Calculated properties

LuSbO3 (R3m) by GGA-PBEsol -> volume of the conventional unit cell (hexagonal axes, Z = 3) 248.2 Å³
SnPtSSe3 (Cm) by DFT-LDA -> unit cell volume 260.7 Å³, number of atoms in the cell 12